Computed values

With DFT-r2SCAN, we obtain for Cr₄PtRh₇ (space group P1̄) a density of states at the Fermi level with spin-orbit coupling of 0.85 per eV per atom and a cohesive energy including spin-orbit coupling of 4.78 eV/atom.